Calculated properties

## Er1 K1 O2 in R3̄m, No. 166, Hᵢ
r2SCAN with HSE06 band edges results
remark: 4f levels left out
transition level above valence band (+1/-1): 3.65 eV
transition level below conduction band (+1/-1): 1.99 eV

## Cd2 Ge1 P4 Si1 in I4̄, No. 82, O_{P}
r2SCAN with HSE06 band edges results
transition level above valence band (+1/0): 0.82 eV
transition level below conduction band (+1/0): 1.26 eV
transition level above valence band (0/-1): 0.94 eV
transition level below conduction band (0/-1): 1.14 eV

## Ag2 Ge1 Mg1 S4 in I4̄, No. 82, Ag_{Mg}
DD-RSH-CAM results
remark: further charges may be stable
transition level above valence band (0/-1): 0.82 eV
transition level below conduction band (0/-1): 2.26 eV

## α-quartz silica in P3₂21, No. 154, C_{Si}–C_{Si} complex
PBE0 results
remark: the host may rearrange around C_Si–C_Si(-1); the host may rearrange around C_Si–C_Si(-2); some electrons of C_Si–C_Si(-2) may be the host's own
transition level above valence band (-1/-2): 7.41 eV

## hexagonal barium aluminate in P6₃, No. 173, Cl_{O}, Wyckoff site 6c, atomic coordinates 0.18, 0.68, 0.74
r2SCAN with HSE06 band edges results
transition level above valence band (+1/-1): 4.59 eV
transition level below conduction band (+1/-1): 1.21 eV

## amorphous GeO2, Y on Ge's site, mean over sites
r2SCAN results
remark: the same calculation in HSE06 failed its lab check; a learned potential made the glass
transition level above valence band (0/-1): 1.29 eV

## F22 O2 Sr1 Zr6 in P6₃mc, No. 186, Nb_{Zr}, Wyckoff site 6c, atomic coordinates 0.17, 0.83, 0.38
r2SCAN with HSE06 band edges results
remark: The perfect crystal gains by a distortion that a defect or a carrier set off in another calculation, so it is probably unstable at 0 K, and these numbers are for the undistorted form
transition level above valence band (0/-1): 6.29 eV

## La2(SeO3)3 in Pnma, Mg on La's site
r2SCAN with HSE06 band edges results
remark: further charges may be stable
transition level above valence band (0/-1): 1.11 eV
transition level below conduction band (0/-1): 3.94 eV

## rubidium zirconium phosphate in R3̄c, No. 167, F_{O}, 36f lattice site located at 0.05, 0.21, 0.2
r2SCAN with HSE06 band edges results
transition level above valence band (+1/-1): 4.27 eV
transition level below conduction band (+1/-1): 2.06 eV

## tritin tetroxide in P4₂/mbc, No. 135, Vac_{O}, 8g site at (0.33, 0.83, 0.25)
HSE06 results
remark: further charges may be stable
transition level above valence band (-1/-2): 2.26 eV
transition level below conduction band (-1/-2): 0.09 eV

## chalcopyrite copper gallium sulfide, Cuᵢ
r2SCAN with HSE06 band edges results
remark: further charges may be stable
transition level above valence band (+1/-1): 2.07 eV
transition level below conduction band (+1/-1): 0.07 eV

## β-silicon carbide, Hᵢ–P_{Si} complex
HSE06 results
transition level above valence band (+2/0): 1.35 eV
transition level below conduction band (+2/0): 0.88 eV

## rock-salt barium oxide, S_{O}
HSE06 results
transition level above valence band (+2/0): 0.43 eV
transition level below conduction band (+2/0): 2.90 eV

## Al4 O15 Sr6 Y2 in C2, No. 5, Sr_{Y}
HSE06 results
transition level above valence band (+1/-1): 0.96 eV
transition level below conduction band (+1/-1): 4.76 eV

## tin sesquioxide in R3̄, No. 148, Vac_{O}
DD-RSH-CAM results
remark: further charges may be stable
transition level above valence band (+2/0): 1.00 eV
transition level below conduction band (+2/0): 2.88 eV
transition level above valence band (0/-1): 2.86 eV
transition level below conduction band (0/-1): 1.02 eV
transition level above valence band (-1/-2): 3.16 eV
transition level below conduction band (-1/-2): 0.72 eV

## monoclinic Y2O3 in C2/m, interstitial Y
r2SCAN with HSE06 band edges results
transition level above valence band (+3/+2): 4.51 eV
transition level below conduction band (+3/+2): 1.09 eV
transition level above valence band (+2/+1): 4.88 eV
transition level below conduction band (+2/+1): 0.73 eV

## As1 Ca8 I4 P3 in R3̄m, No. 166, C_{As}
r2SCAN+rVV10 with HSE06 band edges results
transition level above valence band (+1/0): 0.37 eV
transition level below conduction band (+1/0): 1.90 eV
transition level above valence band (0/-1): 1.12 eV
transition level below conduction band (0/-1): 1.15 eV

## cubic diamond (carbon), Au_{C}
r2SCAN with HSE06 band edges results
transition level above valence band (-1/-2): 4.72 eV
transition level below conduction band (-1/-2): 0.58 eV

## forsterite (Mg2SiO4) in Pnma, interstitial Mg
r2SCAN with HSE06 band edges results
remark: further charges may be stable
transition level above valence band (+2/+1): 5.74 eV
transition level below conduction band (+2/+1): 0.96 eV
transition level above valence band (+1/0): 6.39 eV
transition level below conduction band (+1/0): 0.30 eV

## SrAu2O4 in I41/a, interstitial H
DD-RSH-CAM results
transition level above valence band (+1/-1): 3.09 eV
transition level below conduction band (+1/-1): 1.13 eV

## copper zinc silicon sulfide in Pmn21, No. 31, thulium at the copper position
HSE06 results
remark: 4f levels left out
transition level above valence band (+2/0): 1.54 eV
transition level below conduction band (+2/0): 1.13 eV
transition level above valence band (0/-2): 2.53 eV
transition level below conduction band (0/-2): 0.13 eV

## As1 Cu1 Ge1 S1 in R3m, No. 160, F_{S}
HSE06 results
transition level above valence band (+1/0): 0.37 eV
transition level below conduction band (+1/0): 0.02 eV

## Ba2 F1 O3 Sc1 in I4mm, No. 107, F_{O}, site 2a: 0 0 0.48
r2SCAN with HSE06 band edges results
transition level above valence band (+1/-1): 4.60 eV
transition level below conduction band (+1/-1): 0.44 eV

## In1 S3 Sb1 in Pnma, No. 62, In_{Sb}
r2SCAN+rVV10 with HSE06 band edges results
transition level above valence band (+2/0): 0.48 eV
transition level below conduction band (+2/0): 1.66 eV
transition level above valence band (0/-1): 1.71 eV
transition level below conduction band (0/-1): 0.43 eV
transition level above valence band (-1/-2): 1.80 eV
transition level below conduction band (-1/-2): 0.33 eV